orthorhombic Al1 La1 Zn1 in Imm2, (100) face, 6.9 Å thin film by r²SCAN → mean nearest-neighbor separation 2.823 Å, extent of the slab's atomic coordinates along the surface normal 4.941 Å, shortest interatomic distance d_min 2.602 Å